DFT results

a-Sb34Se37S29 by r²SCAN+rVV10 -> density 4.624 g/cm³, mean bond length 2.553 Å
lanthanum lutetium oxide La3LuO6 (C2/m, #12) by DFT (r2SCAN) -> density 7.18 g/cm³, energy above competing phases 50 meV/atom, cohesive energy 7.00 eV/atom
potassium zirconium tin fluoride KZrSnF7 (Pmna, #53) by DFT (r2SCAN) (remark: elastically unstable) -> density 4.11 g/cm³
beta-FeSi2 by DFT (r2SCAN) -> density 5.08 g/cm³, energy above competing phases -100 meV/atom, cohesive energy 4.95 eV/atom; vs observed: density 4.93 g/cm³ (298 K, pycnometric)
intermetallic Zr3Sc5Pb8 (Cm, #8) by DFT (r2SCAN) -> density 8.966 g/cm³, mean distance to the nearest neighbour 2.944 Å, lattice constant a 11.81 Å, lattice constant b 8.705 Å, lattice constant c 7.768 Å, β of the conventional cell 90.44 °
ScHf4TaGe4 (P4/m) by DFT (r2SCAN) -> density 11.08 g/cm³, energy above competing phases 39 meV/atom, cohesive energy 6.01 eV/atom, states at Fermi level 0.58 per eV per atom
scandium titanium nitride ScTi3N4 (Cmmm, #65) by DFT (r2SCAN) -> density 5.14 g/cm³, energy above competing phases 11 meV/atom, cohesive energy 6.65 eV/atom, states at Fermi level 0.38 per eV per atom
alpha-V2O5 by r²SCAN+rVV10 -> density 3.50 g/cm³, energy above competing phases 13 meV/atom, cohesive energy 5.94 eV/atom; vs observed: density 3.357 g/cm³ (rhombic, 291 K), cohesive energy 5.56 eV per atom
LaMg2MnP3 (P63/mmc) by r²SCAN+rVV10 -> density 3.48 g/cm³, cohesive energy 4.11 eV/atom
DyTiSbO6 (Pna2_1, #33) by DFT (r2SCAN) -> density 6.76 g/cm³, energy above competing phases -19 meV/atom
TiMoAl2 (P4/mmm) by DFT (r2SCAN) (remark: elastically unstable) -> density 5.34 g/cm³
osmium gallium silicide Os2Ga5Si (Fmmm, #69) by DFT (r2SCAN) -> density 8.96 g/cm³, energy above competing phases 285 meV/atom, cohesive energy 4.41 eV/atom, states at Fermi level 0.38 per eV per atom
orthorhombic GeS by r²SCAN+D4 -> density 4.09 g/cm³, energy above competing phases 16 meV/atom; vs observed: density 4.2 g/cm³ (orthorhombic, B16 type)
NaLi11Ag6BiSb5 (P-4m2, #115) by DFT (r2SCAN) -> density 5.81 g/cm³, energy above competing phases 17 meV/atom, cohesive energy 2.59 eV/atom
lutetium copper arsenide LuCu2As2 (P-3m1, #164) by DFT-PBEsol -> density 8.589 g/cm³, mean distance to the nearest neighbour 2.475 Å, lattice constant a 3.995 Å, lattice constant c 6.320 Å, mean distance from the Lu site to its 6 nearest neighbours 2.820 Å
intermetallic Lu4Pd3PtBi4 (P-43m, #215) by DFT-PBEsol -> density 12.04 g/cm³, mean distance to the nearest neighbour 2.828 Å, lattice constant a 6.564 Å, mean distance from the Lu site to its 4 nearest neighbours 2.842 Å
Cd5HgTe6 (P31m) by DFT (r2SCAN) -> density 5.987 g/cm³, mean distance to the nearest neighbour 2.839 Å, lattice constant a 8.024 Å, lattice constant c 7.601 Å, mean distance from Cd to its 4 nearest neighbours 2.840 Å, mean distance from Hg to its 4 nearest neighbours 2.849 Å
NiTh3SiO5 (P4/nmm) by DFT (r2SCAN) -> density 9.46 g/cm³, cohesive energy 7.44 eV/atom, states at Fermi level 0.229 per eV per atom
Ba6Ga10Al2O23(O2) (C2, #5) by DFT (r2SCAN) -> density 4.92 g/cm³, energy above competing phases 28 meV/atom, cohesive energy 5.27 eV/atom
CaAl2Sb2O7 (R32, #155) by DFT (r2SCAN) -> density 4.10 g/cm³, energy above competing phases 54 meV/atom, cohesive energy 5.36 eV/atom
GeS2 (I-42d, #122) by DFT (r2SCAN) -> density 3.13 g/cm³, energy above competing phases 7 meV/atom, cohesive energy 3.66 eV/atom; vs observed: GeS2 (phase not stated): density 3.01 g/cm³, cohesive energy 3.63 eV per atom (heats of formation)
magnesium cadmium telluride MgCd2Te3 (Cmc2_1, #36) by r²SCAN+rVV10 -> density 5.11 g/cm³, energy above competing phases 4 meV/atom, cohesive energy 2.68 eV/atom
a-Si0.6La0.25Al0.15O0.755N0.697 by r²SCAN+rVV10 (remark: a learned potential made the glass) -> density 4.039 g/cm³, Young's modulus 128.187 GPa, mean coordination of the cations 4.793, mean bond length 2.043 Å, formation energy -2.277 eV/atom
Nb2CN (R-3m) by DFT (r2SCAN) -> density 8.02 g/cm³, energy above competing phases 83 meV/atom, cohesive energy 7.22 eV/atom, states at Fermi level 0.46 per eV per atom
intermetallic AgZn6Ga5 (Pmmm, #47) by DFT (r2SCAN) (remark: elastically unstable) -> density 7.05 g/cm³
magnesium tin sulfide MgSn24S53 (Cm, #8) by r²SCAN+rVV10 -> density 4.03 g/cm³, energy above competing phases 38 meV/atom, cohesive energy 3.67 eV/atom
strontium nickel oxide Sr2NiO4 (Fd-3m, #227) by DFT (r2SCAN) -> density 4.64 g/cm³, energy above competing phases 452 meV/atom, cohesive energy 4.59 eV/atom, states at Fermi level 0.46 per eV per atom
Ti6Mn6Fe3Ga2Si (C2/m, #12) by DFT (r2SCAN) -> density 6.23 g/cm³, cohesive energy 4.27 eV/atom, states at Fermi level 0.71 per eV per atom
amorphous Al55Si45 oxide by r²SCAN+rVV10 (remark: a learned potential made the glass) -> density 2.649 g/cm³, Young's modulus 97.641 GPa, mean coordination of the cations 4.188, mean bond length 1.716 Å, formation energy -3.050 eV/atom
magnesium tantalum oxide MgTaO3 (P-1, #2), NSP calculation by DFT (r2SCAN) -> density 7.60 g/cm³, cohesive energy 6.53 eV/atom
intermetallic Mn2Fe5Al (R-3m, #166) by DFT (r2SCAN) -> density 6.87 g/cm³, energy above competing phases 148 meV/atom, cohesive energy 4.13 eV/atom, states at Fermi level 0.80 per eV per atom
a-Mg0.57Si0.36Ti0.07O1.226N0.136 by a learned potential -> density 2.853 g/cm³, number density 83.107 atoms/nm³, mean coordination of the cations 4.588